Calculations on a neutral Cu antisite on the Sb site in Cs₄RbCuSb₂ [R3̄m] (supercell size: 32 atoms) with r²SCAN yield a net spin magnetization integrated over the cell of 2 μ_B and a maximum spin magnetic moment on a single atom of 0.067 μ_B. With HSE, we obtain for a Hf-on-Ni substitution in NiAl₂O₄ [I4₁/amd] (substituted fraction x = 1/4) a net spin magnetization integrated over the cell of 4 μ_B and a maximum spin magnetic moment on a single atom of 1.451 μ_B. Calculations on a Zr-on-Nb substitution in K₂TaNbO₆ [Cm] (substituted fraction x = 1/4) with N12 (remark: doubtful: the moment doesn't fit the electron count, so bands are partly filled on this k-mesh) yield a net spin magnetization integrated over the cell of 0.729 μ_B and a maximum spin magnetic moment on a single atom of 0.044 μ_B. With LDA, we obtain for a neutral vacancy on the I sublattice in AgC₄NH₃I [P1̄] (supercell size: 60 atoms) a net spin magnetization integrated over the cell of 0.976 μ_B and a maximum spin magnetic moment on a single atom of 0.046 μ_B. With GGA-PBEsol, we obtain for a Sb-on-Si substitution in Zr₂Ge₃SiN₈ [R3m] (substituted fraction x = 1/4) a net spin magnetization integrated over the cell of 0.926 μ_B and a maximum spin magnetic moment on a single atom of 0.235 μ_B. Calculations on a neutral vacancy on the Sb sublattice (next to 4 Ga) in Ga₅Al₂As₅Sb₂ [Cm] (supercell size: 42 atoms) with HSEsol (remark: doubtful) yield a net spin magnetization integrated over the cell of 1 μ_B. Calculations on a neutral H interstitial in NiRhF6 [P312] (24-atom cell) with HLE17 yield a net spin magnetization integrated over the cell of 7.998 μ_B and a maximum spin magnetic moment on a single atom of 1.721 μ_B. With r2SCAN+rVV10, we obtain for a Sb-on-Bi substitution in MoBiF₆ [R3̄] (substituted fraction x = 1/4) a net spin magnetization integrated over the cell of 12 μ_B and a maximum spin magnetic moment on a single atom of 1.981 μ_B. With OFR2, we obtain for a Ce-on-Ba substitution in scheelite-type BaMoO₄ (substituted fraction x = 1/4) a net spin magnetization integrated over the cell of 2 μ_B and a maximum spin magnetic moment on a single atom of 0.995 μ_B. Calculations on a neutral vacancy on the I sublattice (site 2 of 2) in MoTlOI₄ [P1] (supercell size: 28 atoms) with N12 (remark: not the ground state; doubtful: the moment doesn't fit the electron count, so bands are partly filled on this k-mesh) yield a net spin magnetization integrated over the cell of 4.5 μ_B and a maximum spin magnetic moment on a single atom of 1.147 μ_B. With HSE, we obtain for Mg substituting for Fe in FeIr3 [Pm-3m] (1 in 8) (remark: doubtful) a net spin magnetization integrated over the cell of 28.88 μ_B. With vdW-DF2, we obtain for a Tl-on-Si substitution (site 3 of 3) in orthorhombic BaSi₂ (substituted fraction x = 1/16) (remark: doubtful: the moment doesn't fit the electron count, so bands are partly filled on this k-mesh) a net spin magnetization integrated over the cell of 0.833 μ_B and a maximum spin magnetic moment on a single atom of 0.227 μ_B. With GGA-PBEsol, we obtain for an Au-on-Co substitution in Fe₄CoAl₅ [P4/mmm] (substituted fraction x = 1/4) (remark: doubtful) a net spin magnetization integrated over the cell of 9.449 μ_B. With GGA-PBEsol, we obtain for a neutral vacancy on the Zn sublattice in ZnCrPO₅ [P1̄] (supercell size: 32 atoms) a net spin magnetization integrated over the cell of 0.000 μ_B and a maximum spin magnetic moment on a single atom of 2.156 μ_B. Calculations on a P-on-O substitution in tetragonal rutile SnO₂ (x_P = 12.5%) with TASK yield a net spin magnetization integrated over the cell of 1 μ_B and a maximum spin magnetic moment on a single atom of 0.390 μ_B. Calculations on a neutral At antisite on the Te site in Rb₂TeAt₆ [I4/m] (supercell size: 36 atoms) with GGA-PBEsol (remark: doubtful: the moment doesn't fit the electron count, so bands are partly filled on this k-mesh) yield a net spin magnetization integrated over the cell of 0.501 μ_B and a maximum spin magnetic moment on a single atom of 0.132 μ_B. With DSH, we obtain for Sr substituting for Rb in Rb2PdH6 [Fm-3m] (1 in 8) (remark: doubtful) a net spin magnetization integrated over the cell of 0.250 μ_B and a maximum spin magnetic moment on a single atom of 0.018 μ_B.